We ran DFT-PBEsol on intermetallic AuGa (Pnma) and found that its cell volume V is 139.0 Å³ and its number of formula units Z is 4.
We ran DFT-r2SCAN on LiBeSb (P63mc) and found that its unit-cell volume (6 atoms) is 102.1 Å³.
When K2PdF4 (C2/m) is calculated with CHGNet 0.3.0+D3(BJ) (machine-learned potential), the unit cell volume is 245.0 Å³ and the number of atoms in the cell is 14.
When BaSr2As (R3m) is calculated with r2SCAN+rVV10, the volume of the unit cell (hexagonal axes, 12 atoms) is 584.2 Å³.
When Mg3Cd3S2Te4 (Cm) is calculated with DFT-PBEsol, the unit cell volume (Z = 2) is 711.9 Å³.
We ran DFT-PBEsol on ordered Zn₀.₃₇₅Hg₀.₁₂₅Cd₀.₅Te (C2) and found that its volume of the conventional unit cell is 1016 Å³, its number of atoms in the cell is 32 and its volume per atom is 31.75 Å³.
When Rb2SnAs2 (Ibam) is calculated with DFT-PBEsol, the volume of the conventional unit cell is 718.5 Å³ and the number of atoms in the cell is 20.
When CdBeZn₂Se₂Te₂ (Cmm2) is calculated with DFT-r2SCAN, the volume of the conventional unit cell is 408.4 Å³, the number of formula units Z is 2 and the volume per atom is 25.53 Å³.
When Ti₂ZnN MAX phase is calculated with DFT-r2SCAN, the conventional cell volume is 104.8 Å³ and the number of formula units Z is 2.
When the barium niobium oxide Ba₂Nb₂O₇ (C2/m) is calculated with DFT-PBEsol, the unit cell volume is 439.8 Å³ and the number of atoms in the cell is 22.
We ran DFT-r2SCAN on the magnesium nickel oxide MgNi₄O₆ (Cmcm) and found that its volume of the conventional unit cell (44 atoms) is 400.0 Å³ and its volume per atom is 9.090 Å³.
We ran DFT-r2SCAN on Hf3NbZn12 (P4/mmm) and found that its volume of the unit cell is 250.9 Å³ and its number of atoms in the cell is 16.
We ran Stillinger-Weber (force field) on ordered Hg₀.₂₅Zn₀.₇₅S₀.₇₅Se₀.₂₅ (P3m1) and found that its volume of the unit cell (8 atoms) is 175.2 Å³.
We ran DFT-r2SCAN on the zirconium aluminum carbide ZrAl₄C₄ (P3̄m1) and found that its unit cell volume is 212.0 Å³ and its number of formula units Z is 2.
When intermetallic Sc₄FePd₃ (P4/mmm) is calculated with DFT-r2SCAN, the unit cell volume (Z = 1) is 139.8 Å³ and the volume per atom is 17.48 Å³.
When intermetallic LaGa₂Al₄ (Cmmm) is calculated with DFT (LDA), the unit cell volume (Z = 2) is 260.3 Å³.
We ran r2SCAN+rVV10 on the titanium zirconium tin selenide TiZrSnSe₆ (R3) and found that its cell volume (hexagonal axes) is 674.3 Å³, its number of formula units Z is 3 and its volume per atom is 24.98 Å³.
When α-Ge is calculated with GFN1-xTB (tight binding), the cell volume is 195.0 Å³ and the number of atoms in the cell is 8.
We ran DFT-r2SCAN on Ti2Nb2C3 (C2/m) and found that its unit cell volume (14 atoms) is 168.8 Å³ and its volume per atom is 12.06 Å³.
We ran DFT-r2SCAN on intermetallic Zr₂ZnGa₅ (I4̄m2) and found that its cell volume (16 atoms) is 271.7 Å³.
When intermetallic Ta₂V₄FeIr (Pm) is calculated with DFT-HSE06, the volume of the conventional unit cell (Z = 1) is 112.1 Å³.
We ran r2SCAN+rVV10 on Bi₄Te₅Se (C2/m) and found that its volume of the conventional unit cell is 700.0 Å³ and its number of formula units Z is 2.
We ran DFT-r2SCAN on KLaHfO4 (P-421m) and found that its volume of the conventional unit cell (Z = 4) is 443.2 Å³ and its volume per atom is 15.83 Å³.
When the cesium iron molybdenum oxide CsFeMo₂O₈ (P3̄m1) is calculated with DFT-PBEsol, the unit cell volume (Z = 1) is 223.4 Å³ and the volume per atom is 18.62 Å³.
We ran DFT-PBEsol on the indium gallium aluminum phosphide InGa₂Al₃P₆ (Cm) and found that its volume of the unit cell (24 atoms) is 506.1 Å³.
We ran PET-OMat-S (machine-learned potential) on NaCu₄Se₂S₂ (P3m1) and found that its cell volume V (9 atoms) is 165.0 Å³.
When ordered Cd₀.₅Hg₀.₅Se (P3m1) is calculated with DFT-PBEsol, the conventional cell volume is 343.2 Å³, the number of atoms in the cell is 12 and the volume per atom is 28.60 Å³.
We ran DFT (LDA) on delafossite LaCuO₂ (R3̄m) and found that its volume of the unit cell (hexagonal axes, 12 atoms) is 210.1 Å³.
We ran PET-OMAD-S (machine-learned potential) on Mg3VN3 (Cmcm) and found that its cell volume V is 329.1 Å³ and its number of atoms in the cell is 28.
We ran DFT-r2SCAN on intermetallic Li₂Ni₇ (P3̄1m) and found that its unit cell volume (Z = 1) is 95.58 Å³.
When intermetallic Y₃Zn₂ (Cmmm) is calculated with DFT-PBEsol, the unit cell volume (Z = 2) is 244.1 Å³.
We ran PET-OMat-S (machine-learned potential) on the indium gallium aluminum nitride InGaAl₂N₄ (Pm) and found that its volume of the conventional unit cell is 97.11 Å³ and its number of formula units Z is 1.